Calculated properties

DFT-PBEsol gives TlGaTe<sub>2</sub> in I4/mcm (temperature: 300) a lattice thermal conductivity in its best direction at 300 K by the Boltzmann equation in PBEsol of 1.04 W/(m K), a mean lattice thermal conductivity with one isotope of each element at 300 K by the Boltzmann equation in PBEsol of 0.55 W/(m K), a share of the heat-carrying phonons' scattering that is by four-phonon collisions at 300 K by the Boltzmann equation in PBEsol of 28.6 %, a free path beyond which half of the heat is carried at 300 K by the Boltzmann equation in PBEsol of 3.4 nm, a lattice thermal conductivity along a at 300 K by the Boltzmann equation in PBEsol of 0.29 W/(m K) and a lattice thermal conductivity along b at 300 K by the Boltzmann equation in PBEsol of 0.29 W/(m K). In the lab, it shows a thermal conductivity of 0.5 W/(m K) (TlSe type).